Computed values

MgZnO2 (Pmc21), neutral Zn vacancy, Zn-rich by r²SCAN → E_f (unrelaxed) 7.21 eV, change in net magnetisation 2 μB
Ba8As4Br3Cl (R-3m), neutral point defect Va_Ba, Wyckoff site 18h, x = 0.17, y = 0.83, z = 0.59, barium-rich growth by r²SCAN+rVV10 → E_f (unrelaxed) 5.04 eV, change in net magnetisation 2 μB
orthorhombic Cu3Ge, neutral point defect Va_Ge, under germanium-rich conditions by r²SCAN → E_f (unrelaxed) 1.32 eV
Mn7C3 (Pnma), neutral point defect Va_Mn, 8d site (0.25, 0.56, 0.02), Mn-rich conditions by r²SCAN → E_f (unrelaxed) 1.69 eV, change in net magnetisation 4.9 μB
Ca4Al6O12Te (I-43m), neutral point defect Va_Te, under tellurium-rich conditions by r²SCAN → E_f (unrelaxed) 4.51 eV, change in net magnetisation 0.0 μB
alpha-Nb2C (Pnma), neutral point defect Va_C, under carbon-rich conditions by r²SCAN → E_f (unrelaxed) 3.34 eV, change in net magnetisation 0.0 μB
Ba5In4Te4S7 (Imm2), neutral point defect Va_Ba, under Ba-rich growth conditions, 2a site at x = 0, y = 0, z = 0 by r²SCAN+rVV10 → E_f (unrelaxed) 7.53 eV, change in net magnetisation 0.0 μB
quasi-skutterudite Sr3Ir4Sn13, neutral point defect Va_Sr, under strontium-rich conditions by r²SCAN (remark: Another defect let the crystal relax to a form that is 3 meV per atom lower, so the crystal may be unstable, though in a metal so small a gain may come from the sampling of k-points) → E_f (unrelaxed) 3.41 eV, change in net magnetisation 0.0 μB